Computed values

Crystal & Symmetry & Theory & Remark & Result \\
\hline
cubic As$_3$B$_4$P & P$\bar{4}$3m, cubic & GFN1-xTB (tight binding) & - & unit-cell volume 102.4 Å³; number of atoms in the cell 8 \\
CoPt7 & Fm-3m & HSE06 hybrid DFT & doubtful & unit cell volume (Z = 4) 477.6 Å³ \\
tetragonal BaEuO$_6$Ti$_2$ & I$\bar{4}$2m, tetragonal & DFT-LDA & - & unit cell volume (20 atoms) 234.6 Å³ \\
cubic HOZr & F$\bar{4}$3m, cubic & MACE-MPA-0 (machine-learned potential) & - & unit cell volume 123.9 Å³; number of atoms in the cell 12 \\